Q: What does PBE+D3(BJ) give for PbSiCl6 (P312, trigonal)?
A: The cell volume (Z = 1) is 238.1 Å³.

Task: estimate the DFT (r2SCAN) result for BiSb3Se6 (P21/m, monoclinic).
Answer: volume of the unit cell 593.2 Å³ and number of formula units Z 2

Task: estimate the r²SCAN+D3(BJ) result for Zn8Te3Se5 (Cm).
Answer: unit cell volume 795.0 Å³ and number of formula units Z 2

Task: estimate the DFT (r2SCAN) result for Ag2Ga2Te3S (C2, monoclinic).
Answer: unit cell volume 450.2 Å³ and number of atoms in the cell 16

Q: What does DFT (r2SCAN) give for Ba2ZrSnO6 (Fm-3m, cubic)?
A: The unit-cell volume (Z = 4) is 579.5 Å³.

Q: What does DFT (r2SCAN) give for Ag2Au3Ga2 (C2/m)?
A: The unit cell volume is 246.1 Å³ and the number of formula units Z is 2.

Q: What does r²SCAN+D3(BJ)+SOC give for TiSnPtS6 (R3)?
A: The cell volume (hexagonal axes, 27 atoms) is 561.2 Å³ and the volume per atom is 20.79 Å³.

Task: estimate the DFT (r2SCAN) result for HfAu2 (I4/mmm, tetragonal).
Answer: unit cell volume 110.1 Å³, number of formula units Z 2 and volume per atom 18.35 Å³